Calculated properties

Cs2SnGeCl6 (Pm); PBEsol; volume of the conventional unit cell 338.3 Å³; number of atoms in the cell 10
Al2GaLi3S6 (Cm, No. 8); SevenNet-l3i5 (machine-learned potential); cell volume V 429.7 Å³; number of atoms in the cell 24
AgLi3Pt2 (P-3m1, No. 164); r2SCAN; unit cell volume (6 atoms) 86.10 Å³; volume per atom 14.35 Å³
NiCo2Si3 (P4/mmm); PET-OMat-S (machine-learned potential); unit cell volume 65.32 Å³; number of formula units Z 1; volume per atom 10.89 Å³
AlAuLa (C2/m, No. 12); MACE-MPA-0 (machine-learned potential); unit cell volume (Z = 4) 302.5 Å³
Al4P2BiSb (P-4m2); HSE06; conventional cell volume (Z = 1) 200.8 Å³
Al8CoCu2Ru (I4/mmm, No. 139); PET-OMat-S (machine-learned potential); cell volume V 388.0 Å³; number of formula units Z 2
rock-salt indium phosphide; HSE06; cell volume V (Z = 4) 164.3 Å³
K2PdTe2 (Immm, No. 71); r2SCAN; volume of the unit cell 328.3 Å³; number of formula units Z 2
InY2Zn (Amm2, No. 38); HSE06; volume of the conventional unit cell (8 atoms) 207.0 Å³
ScAl2N3 (P3m1); PBEsol; unit cell volume 70.14 Å³; number of formula units Z 1
strontium stannate (R-3c, No. 167); r2SCAN; unit cell volume (hexagonal axes, 30 atoms) 398.1 Å³